Simulation summary

formula & symmetry & theory & result \\
\hline
Mg3Sb2 & R-3c & r²SCAN+rVV10 & main component Vzz of the EFG tensor at Mg 1.25 ×10²¹ V/m²; ηQ(Mg) 0.05; absolute value of the nuclear quadrupole coupling constant of magnesium 6.03 MHz; highest-frequency Mg NQR line 1.81 MHz; main component Vzz of the EFG tensor at Sb -0.89 ×10²¹ V/m²; ηQ(Sb) 0.00 \\
PdSe2O5 & C2/c & r²SCAN+rVV10 & main component Vzz of the EFG tensor at Se -38.8 ×10²¹ V/m²; ηQ(Se) 0.34 \\
ZnTi2HfN & P4/mmm & r²SCAN & main component Vzz of the EFG tensor at N 0.85 ×10²¹ V/m²; ηQ(N) 0.00; absolute value of the nuclear quadrupole coupling constant of nitrogen 0.421 MHz; highest-frequency N NQR line 0.315 MHz \\
Sr2Cu3O4I2 & I4/mmm & r²SCAN+U & main component Vzz of the EFG tensor at Sr -0.60 ×10²¹ V/m²; ηQ(Sr) 0.02; absolute value of the nuclear quadrupole coupling constant of strontium 4.41 MHz; highest-frequency Sr NQR line 0.734 MHz; main component Vzz of the EFG tensor at O 8.18 ×10²¹ V/m²; ηQ(O) 0.71 \\